Calculated properties

[r²SCAN+rVV10] Ac3Th6C7 (space group #164), (0001) face: surface energy σ = 0.61 J/m2